First-principles data

| formula | method | remark | static permittivity of the film's bulk crystal along the normal | electronic permittivity of the film's bulk crystal along the normal |
|---|---|---|---|---|
| cubic CaF2 (110)/fcc Pd (110) | r2SCAN+rVV10 | this method missed its lab check | 7.05 | 2.20 |
| cubic CaF2 (110)/cubic Ir (110) | r2SCAN+rVV10 | this method missed its lab check | 7.05 | 2.20 |